Calculated properties

| compound | space group | theory | direct-transition absorption onset at α = 1 × 10⁴ cm⁻¹ [eV] | theoretical energy difference ΔE (absorption onset minus band gap) [eV] | direct-transition absorption onset at α = 10 × 10⁴ cm⁻¹ [eV] | direct contribution to the absorption coefficient at 589 nm [per μm] | ideal solar cell efficiency η (thickness L = 0.5 μm, direct absorption) [%] |
|---|---|---|---|---|---|---|---|
| Mg4MnTe4S | I-4 | r2SCAN+rVV10 shifted to the HSE06 gap | 3.34 | 0.12 | 4.10 | 0.00 | 2.1 |
| Cs2LiAlCl6 | P-3m1 | r2SCAN+rVV10 shifted to the HSE06 gap | 6.57 | 0.34 | 7.29 | 0.00 | 0.0 |
| NaMg3Al6Si6O18(BO3)3(OH)4 | R3m | r2SCAN shifted to the HSE06 gap | 7.57 | 0.77 | 9.15 | 0.00 | 0.0 |
| ScAsO4 | Cmcm | r2SCAN shifted to the HSE06 gap | 6.11 | 1.11 | 6.68 | 0.00 | 0.0 |
| Na2TlSbBr6 | R3 | r2SCAN shifted to the HSE06 gap with spin–orbit coupling | 2.89 | 0.04 | 3.34 | 0.00 | 5.5 |
| K3NbO3S | P21/m | r2SCAN shifted to the HSE06 gap | 4.89 | 0.27 | 5.19 | 0.00 | 0.0 |
| NaBaCuO2 | P2/c | r2SCAN shifted to the HSE06 gap | 4.05 | 0.33 | 4.58 | 0.00 | 0.0 |
| C27H26O5S | P1 | r2SCAN+rVV10 shifted to the HSE06 gap | 4.65 | 0.07 | 5.18 | 0.00 | 0.0 |
| CsPbYCl6 | P312 | r2SCAN shifted to the HSE06 gap with spin–orbit coupling | 4.64 | 0.06 | 4.71 | 0.00 | 0.0 |